Compound & Space group & System & Theory & Largest Al–ligand distance in the first coordination shell [Å] & Average lateral strain [%] \\
\hline
Ti$_2$Co$_3$NiAl$_{10}$ & Amm2, no. 38 & -1.6% uniaxial strain along [010] & r2SCAN meta-GGA & 3.017 & 0.316 \\